DFT results

With r2SCAN+rVV10, we obtain for amorphous Al51Si29Ca20 oxide (remark: a learned potential made the glass; this method failed its lab check; its conductivities tend to be low) a κAF at 100 K of 0.474 W m-1 K-1, a κAF at 150 K of 0.683 W m-1 K-1, a κAF at 200 K of 0.828 W m-1 K-1, a κAF at 250 K of 0.932 W m-1 K-1, a κAF at 400 K of 1.11 W m-1 K-1 and a κAF at 500 K of 1.16 W m-1 K-1.

With r2SCAN+rVV10, we obtain for an amorphous solid of 70.1% TeO2, 24.9% WO3, 5.0% ZrO2 by moles (remark: a learned potential made the glass; this method failed its lab check; its conductivities tend to be low) a κAF at 100 K of 0.305 W m-1 K-1, a κAF at 150 K of 0.394 W m-1 K-1, a κAF at 200 K of 0.457 W m-1 K-1, a κAF at 250 K of 0.503 W m-1 K-1, a κAF at 400 K of 0.581 W m-1 K-1 and a κAF at 500 K of 0.607 W m-1 K-1.

Calculations on non-crystalline Si–Al–O–N (28.8 at.% Si, 8.1 at.% Al, 49.9 at.% O and 13.3 at.% N) with r2SCAN+rVV10 (remark: a learned potential made the glass; this method failed its lab check; its conductivities tend to be low) yield a κAF at 100 K of 0.450 W m-1 K-1, a κAF at 150 K of 0.663 W m-1 K-1, a κAF at 200 K of 0.817 W m-1 K-1, a κAF at 250 K of 0.931 W m-1 K-1, a κAF at 400 K of 1.13 W m-1 K-1 and a κAF at 500 K of 1.21 W m-1 K-1.

Calculations on non-crystalline Si:H (62 at.% Si and 38 at.% H, density 1.868 g/cm³) with r2SCAN+rVV10 (remark: a learned potential made the glass; this method failed its lab check; its conductivities tend to be low) yield a κAF at 100 K of 0.302 W m-1 K-1, a κAF at 150 K of 0.381 W m-1 K-1, a κAF at 200 K of 0.431 W m-1 K-1, a κAF at 250 K of 0.463 W m-1 K-1, a κAF at 400 K of 0.510 W m-1 K-1 and a κAF at 500 K of 0.523 W m-1 K-1.

With r2SCAN+rVV10, we obtain for non-crystalline SnGeSbSe (atomic ratio Sn:Ge:Sb:Se = 5:22:14:59) (remark: a learned potential made the glass; this method failed its lab check; its conductivities tend to be low) a κAF at 600 K of 0.159 W m-1 K-1.

Calculations on non-crystalline Ge28.7Ti4.7O66.7 with r2SCAN+rVV10 (remark: a learned potential made the glass; this method failed its lab check; its conductivities tend to be low) yield a κAF at 600 K of 0.675 W m-1 K-1.

With r2SCAN+rVV10, we obtain for non-crystalline Si–Al–Hf–O–N (20.2 at.% Si, 12.9 at.% Al, 7.3 at.% Hf, 29.8 at.% O and 29.8 at.% N) (remark: a learned potential made the glass; this method failed its lab check; its conductivities tend to be low) a κAF at 100 K of 0.361 W m-1 K-1, a κAF at 150 K of 0.560 W m-1 K-1, a κAF at 200 K of 0.714 W m-1 K-1, a κAF at 250 K of 0.831 W m-1 K-1, a κAF at 400 K of 1.04 W m-1 K-1 and a κAF at 500 K of 1.11 W m-1 K-1.

Calculations on non-crystalline TeO2 with r2SCAN+rVV10 (remark: a learned potential made the glass; this method failed its lab check; its conductivities tend to be low) yield a κAF at 600 K of 0.605 W m-1 K-1.

With r2SCAN+rVV10, we obtain for non-crystalline Al–Si–O–N (22.7 at.% Al, 18.6 at.% Si, 34.1 at.% O and 24.7 at.% N) (remark: a learned potential made the glass; this method failed its lab check; its conductivities tend to be low) a κAF at 600 K of 1.65 W m-1 K-1.

With r2SCAN+rVV10, we obtain for non-crystalline Hf27.3Mg9.1O63.6 (remark: a learned potential made the glass; this method failed its lab check; its conductivities tend to be low) a κAF at 100 K of 0.398 W m-1 K-1, a κAF at 150 K of 0.559 W m-1 K-1, a κAF at 200 K of 0.683 W m-1 K-1, a κAF at 250 K of 0.772 W m-1 K-1, a κAF at 400 K of 0.916 W m-1 K-1 and a κAF at 500 K of 0.960 W m-1 K-1.

With r2SCAN+rVV10, we obtain for non-crystalline Si3N2OH4 (density 2.102 g/cm³) (remark: a learned potential made the glass; this method failed its lab check; its conductivities tend to be low) a κAF at 600 K of 0.766 W m-1 K-1.

With r2SCAN+rVV10, we obtain for amorphous Si80Zn12P8 oxide (remark: a learned potential made the glass; the cells have voids; this method failed its lab check; its conductivities tend to be low) a κAF at 600 K of 0.965 W m-1 K-1.